Calculated properties

Calculations on a randomly substituted solid solution of Ba0.5Ca0.5WO4 [#15] with r2SCAN yield an average barium–oxygen nearest-neighbour (NN) separation of 2.71 angstrom and an average calcium–oxygen nearest-neighbour (NN) separation of 2.53 angstrom.